Simulation summary

According to DFT-HSE06, Sr₄Fe₄O₁₁ (space group Pnnm) has a calculated band gap of 0.67 eV.